[r²SCAN] hexagonal Sr2Mg17 (#194), temp. 600 K: median free path ℓ of the phonons that carry heat = 13 nm, median phonon group velocity (heat-carrying modes) = 3.1 km/s, median lifetime of the phonons responsible for heat conduction = 3.7 ps
[r²SCAN] orthorhombic Sr3FeN3 (#63), temp. 600 K: median free path ℓ of the phonons that carry heat = 15 nm, median phonon group velocity (heat-carrying modes) = 2.4 km/s, median lifetime of the phonons responsible for heat conduction = 5.1 ps
[r2SCAN+rVV10] BaSrCa2Te4 (P2/m), at 300 K: median free path ℓ of the phonons that carry heat = 34 nm, median phonon group velocity (heat-carrying modes) = 1.8 km/s, median lifetime of the phonons responsible for heat conduction = 17 ps
[r²SCAN] orthorhombic La3SiN4F (#62), temp. 300 K: median free path ℓ of the phonons that carry heat = 25 nm, median phonon group velocity (heat-carrying modes) = 2.7 km/s, median lifetime of the phonons responsible for heat conduction = 7.2 ps
[r²SCAN] tetragonal Al2GeS (#122), temp. 600 K: median free path ℓ of the phonons that carry heat = 66 nm, median phonon group velocity (heat-carrying modes) = 3.1 km/s, median lifetime of the phonons responsible for heat conduction = 21 ps
[r²SCAN] orthorhombic MgAuO2 (#65), temp. 600 K: median free path ℓ of the phonons that carry heat = 15 nm, median phonon group velocity (heat-carrying modes) = 3.0 km/s, median lifetime of the phonons responsible for heat conduction = 5.9 ps
[r²SCAN] In2Ga4O9 (P-3c1), at 600 K: median free path ℓ of the phonons that carry heat = 18 nm, median phonon group velocity (heat-carrying modes) = 3.2 km/s, median lifetime of the phonons responsible for heat conduction = 4.5 ps
[r²SCAN] monoclinic Cd2P3Cl (#15), temp. 600 K: median free path ℓ of the phonons that carry heat = 15 nm, median phonon group velocity (heat-carrying modes) = 2.0 km/s, median lifetime of the phonons responsible for heat conduction = 6.7 ps
[r²SCAN] GaAl3N4 (Pmn21), at 600 K: median free path ℓ of the phonons that carry heat = 200 nm, median phonon group velocity (heat-carrying modes) = 5.2 km/s, median lifetime of the phonons responsible for heat conduction = 33 ps
[r2SCAN+U] monoclinic MgMnO(PO4) (#9), temp. 300 K: median free path ℓ of the phonons that carry heat = 15 nm, median phonon group velocity (heat-carrying modes) = 3.4 km/s, median lifetime of the phonons responsible for heat conduction = 3.7 ps
[r²SCAN] orthorhombic Sr3MnN3 (#63), temp. 600 K: median free path ℓ of the phonons that carry heat = 14 nm, median phonon group velocity (heat-carrying modes) = 2.5 km/s, median lifetime of the phonons responsible for heat conduction = 4.3 ps
[r²SCAN] cubic Ba2Si (dibarium silicide) (#225), temp. 300 K: median free path ℓ of the phonons that carry heat = 44 nm, median phonon group velocity (heat-carrying modes) = 1.9 km/s, median lifetime of the phonons responsible for heat conduction = 22 ps
[r2SCAN+rVV10] rhombohedral VW4Se10 (#160), temp. 600 K: median free path ℓ of the phonons that carry heat = 75 nm, median phonon group velocity (heat-carrying modes) = 2.5 km/s, median lifetime of the phonons responsible for heat conduction = 26 ps
[r2SCAN+rVV10] monoclinic PtGeSe4 (#12), temp. 600 K: median free path ℓ of the phonons that carry heat = 30 nm, median phonon group velocity (heat-carrying modes) = 2.3 km/s, median lifetime of the phonons responsible for heat conduction = 11 ps
[r2SCAN+U] BaNiAtO6 (C2), at 600 K: median free path ℓ of the phonons that carry heat = 11 nm, median phonon group velocity (heat-carrying modes) = 2.3 km/s, median lifetime of the phonons responsible for heat conduction = 4.9 ps
[r2SCAN+U] Sr2MnTiO6 (P4/mmm), at 300 K: median free path ℓ of the phonons that carry heat = 4.3 nm, median phonon group velocity (heat-carrying modes) = 4.1 km/s, median lifetime of the phonons responsible for heat conduction = 1.1 ps
[r2SCAN+rVV10] monoclinic Sr3Si2P4 (#15), temp. 600 K: median free path ℓ of the phonons that carry heat = 26 nm, median phonon group velocity (heat-carrying modes) = 2.8 km/s, median lifetime of the phonons responsible for heat conduction = 8.1 ps
[r2SCAN+U] rhombohedral Sr3FeScO6 (#167), temp. 600 K: median free path ℓ of the phonons that carry heat = 8.0 nm, median phonon group velocity (heat-carrying modes) = 3.3 km/s, median lifetime of the phonons responsible for heat conduction = 2.3 ps
[r2SCAN+rVV10] K2Li2USe4 (C2/m), at 300 K: median free path ℓ of the phonons that carry heat = 16 nm, median phonon group velocity (heat-carrying modes) = 1.8 km/s, median lifetime of the phonons responsible for heat conduction = 9.3 ps
[r2SCAN+U] rhombohedral FeZr3F15 (#167), temp. 600 K: median free path ℓ of the phonons that carry heat = 3.9 nm, median phonon group velocity (heat-carrying modes) = 3.0 km/s, median lifetime of the phonons responsible for heat conduction = 1.2 ps
[r2SCAN+rVV10] orthorhombic AuAsS (#29), temp. 300 K: median free path ℓ of the phonons that carry heat = 100 nm, median phonon group velocity (heat-carrying modes) = 2.1 km/s, median lifetime of the phonons responsible for heat conduction = 50 ps
[r²SCAN] cubic InRh5S8 (#216), temp. 300 K: median free path ℓ of the phonons that carry heat = 25 nm, median phonon group velocity (heat-carrying modes) = 2.4 km/s, median lifetime of the phonons responsible for heat conduction = 8.6 ps
[r²SCAN] rhombohedral Lu6IrO12 (#148), temp. 600 K: median free path ℓ of the phonons that carry heat = 19 nm, median phonon group velocity (heat-carrying modes) = 2.5 km/s, median lifetime of the phonons responsible for heat conduction = 5.6 ps
[r2SCAN+rVV10] triclinic CoNb2S6 (#2), temp. 300 K: median free path ℓ of the phonons that carry heat = 34 nm, median phonon group velocity (heat-carrying modes) = 2.7 km/s, median lifetime of the phonons responsible for heat conduction = 11 ps